Simulation summary

* Ca5Pd2Ge in Fmmm, neutral Ca-on-Pd antisite (site 2 of 2), 32-atom cell, from the pure elements: r²SCAN+SOC (remark: doubtful: it includes the strain energy of another functional's geometry) formation energy E_f 3.57 eV
* Ca2MgAgCd2As4 in C2/m, monoclinic, neutral V_{Ca}, Ca-rich conditions: r2SCAN formation energy E_f 4.93 eV
* BaMnSb2 in I4/mmm, tetragonal, neutral V_{Sb}, Sb-rich growth conditions, 4c site at fractional coordinates (0, 0.5, 0): r²SCAN+rVV10 (remark: Another defect let the crystal relax to a form that is 7 meV per atom lower, so the crystal may be unstable, though in a metal so small a gain may come from the sampling of k-points) formation energy E_f 0.97 eV
* ZrCd3 in Pm-3m, cubic, neutral Cd_{Zr}, 32-atom supercell, Cd-rich conditions: PET-OMat-S (machine-learned potential) formation energy E_f 0.39 eV